Calculated properties

Q: What does r²SCAN+rVV10 give for the Rh2P (110)/Cu2SnS3 (010) interface (remark: this method failed a lab check: work of separation)?
A: The work of separation is 1.94 J/m².